| formula | space group | case | method | remark | donor level (0/+) above Ev [eV] | donor level (0/+) below Ec [eV] |
|---|---|---|---|---|---|---|
| KSrCoH6 | F-43m | La on Sr's site | hybrid DFT (HSE06) | further charges may be stable | 3.94 | 0.44 |